Simulation summary

1. W on Cd2SeTe(110): r2SCAN with HSE06 band edges (remark: this method failed a lab check: a barrier's change between two contacts on one III–V crystal; this method failed a lab check: a barrier's change between two nitrides or other such compounds on Si or Ge) electron barrier -0.600 eV, hole barrier 1.70 eV
2. zirconium disilicide/InGaAs$_2$(001) stack: r2SCAN with HSE06 band edges (remark: this method failed a lab check: a barrier's change between two contacts on one III–V crystal; this method failed a lab check: a barrier's change between two nitrides or other such compounds on Si or Ge) electron barrier 0.15 eV, hole barrier 0.37 eV
3. P63/mcm Y5Si3(0001) on P63mc CdS(0001)A: r2SCAN+rVV10 with HSE06 band edges (remark: this method failed a lab check: a barrier's change between two metals on one substrate) electron barrier -0.00746 eV, hole barrier 2.20 eV
4. Er3Si5 on H-terminated diamond(111): r2SCAN with HSE06 band edges (remark: this method failed its lab check; 4f levels left out) electron barrier 4.30 eV, hole barrier 1.00 eV